First-principles data

Ag4SrAs2 (R-3m, No. 166) by r²SCAN -> cell volume V (hexagonal axes) 440.8 Å³, number of atoms in the cell 21
Nb3Ru (Fm-3m, No. 225) by SCAN+rVV10 -> cell volume V (16 atoms) 262.3 Å³, volume per atom 16.39 Å³